According to r2SCAN meta-GGA, Fe4CoGa5 [P4/mmm] has a magnetic moment of 0.86 μB per atom.

According to r2SCAN meta-GGA, Zr2Cr3Si5 [P63/mmc] (remark: the magnetic order is undecided) has a magnetic moment of 0.00 μB per atom.

At the r2SCAN meta-GGA level, Sc2Co3Ni [R-3m] shows a magnetic moment of 0.52 μB per atom.

According to rev-vdW-DF2, Sb2TeS2 [C2/m] has a magnetic moment of 0.00 μB per atom.

According to B3LYP, PrNi5 [P6/mmm] (remark: 4f moments left out) has a magnetic moment of 0.38 μB per atom.

According to r2SCAN meta-GGA, Ce4AmN5 [I4/mmm] has a magnetic moment of 0.89 μB per atom.

At the r2SCAN meta-GGA level, ZnAl2HfN4 [Pmn21] shows a magnetic moment of 0.00 μB per atom.

At the r2SCAN meta-GGA level, NbV2Se4 [C2/m] shows a magnetic moment of 0.00 μB per atom.

According to r2SCANh, Zn5Sn4Ta2O18 [R-3] has a magnetic moment of 0.00 μB per atom.

According to r2SCAN meta-GGA, Ti5B8N [R-3m] has a magnetic moment of 0.00 μB per atom.

According to SOGGA, FeNiZn4CdAg [Pmm2] (superlattice period 2 + 2) (remark: doubtful) has a magnetic moment of 0.30 μB per atom.

According to r2SCAN+rVV10, stannite copper cadmium germanium selenide has a magnetic moment of 0.00 μB per atom.

At the r2SCAN meta-GGA level, HfGe3 [Pmma] shows a magnetic moment of 0.00 μB per atom.

At the r2SCAN meta-GGA level, YSc [C2/m] shows a magnetic moment of 0.00 μB per atom.

At the HSEsol level, Cs16IF15 [Fm-3m] shows a magnetic moment of 0.00 μB per atom.

According to HSE06+D3, YBO3 [P212121] has a magnetic moment of 0.00 μB per atom.

At the GGA-PBEsol level, MgMn2GeO6 [R3] (at the lattice parameters of MgMn2SnO6) shows a magnetic moment of 0.80 μB per atom.

According to BLYP, a (111)-oriented surface of CrIr3 [Pm-3m] (8.7 Å slab) has a magnetic moment of 0.32 μB per atom.

At the r2SCAN meta-GGA level, MnIr4CuGa2 [P4/mmm] shows a magnetic moment of 0.00 μB per atom.

At the HSE06 hybrid DFT level, Mo2NbTe6 [C2/m] (at the lattice parameters of Mo2VTe6) shows a magnetic moment of 0.00 μB per atom.

According to r2SCAN+U, Li4Cr3Ti5O16 [Cm] has a magnetic moment of 0.04 μB per atom.

According to r2SCAN+U, Cu3Ti3O8 [C2/m] (remark: the magnetic order is undecided) has a magnetic moment of 0.07 μB per atom.

At the r2SCAN+U level, Ra6PuO8 [Fm-3m] shows a magnetic moment of 0.27 μB per atom.

At the r2SCAN meta-GGA level, Sr2Ni2Au [Immm] shows a magnetic moment of 0.02 μB per atom.